NaAgSe (#67) was studied in GGA-PBEsol, where its lowest zone-centre optic mode frequency (negative when imaginary) equals 39.55 cm-1. TlAgCu$_2$Br$_4$ (#23) was studied in r2SCAN+rVV10, where its enthalpy of formation equals -0.47 eV per atom. Zr$_6$Si$_2$P (#189) was studied in GGA-PBEsol, where its lowest zone-centre optic mode frequency (negative when imaginary) equals 123.3 cm-1, its ρ$_{ph}$(300 K) in the ab plane equals 57.71 micro-ohm cm, its phonon-induced electrical resistivity in the c direction at 300 K equals 14.45 micro-ohm cm, its λ$_{ep}$ equals 0.150 and its electron mean free path (EMFP) at 300 K equals 12.01 nm. the trigonal HfSe$_2$(0001)/tetragonal AgInTe$_2$(001) heterojunction was studied in r2SCAN+rVV10 with HSE06 band edges, where its valence band offset E$_v$(HfSe$_2$) − E$_v$(AgInTe$_2$) equals -0.14 eV and its conduction band offset E$_c$(HfSe$_2$) − E$_c$(AgInTe$_2$) equals 0.06 eV. CaCoAs$_2$ (#129) was studied in r2SCAN+SOC, where its m$_{orb}$(Co) for M ∥ [1 $\bar{1}$ 0] equals 0.059 Bohr magnetons. The (101) surface of RuAl8 (I4/mmm) (14.2 Å film) was studied in LDA, where its DOS near E$_F$ (about ±0.2 eV) equals 0.444 states/eV per atom. Within r2SCAN+U, ZnVSi$_2$O$_6$ (#15) is found to have a hole effective mass at 5° from the c axis of 12 mₑ. Ce3MnAlS7 (P63) was studied in r²SCAN, where its convex hull distance ΔE$_{hull}$ equals 0.0 meV atom⁻¹, its cohesive energy equals 5.28 eV per atom and its mass per unit volume equals 4.47 g/cm³.